Computed values

Calculations on La2Cu3ZnGe4 (space group P-4m2) with DFT (r2SCAN) yield a distance to the convex hull of 5 meV/atom, an atomisation energy per atom of 4.23 eV per atom, a D(EF) of 0.28 per eV per atom, a γ_band of 6.5 mJ/(mol K²) and a mass density of 7.44 g/cm3.

With DFT (r2SCAN), we obtain for orthorhombic CeIrSi2 (space group Cmcm) a distance to the convex hull of 8 meV/atom, an atomisation energy per atom of 6.11 eV per atom, a D(EF) of 0.90 per eV per atom, a γ_band of 8.48 mJ/(mol K²) and a mass density of 8.68 g/cm3.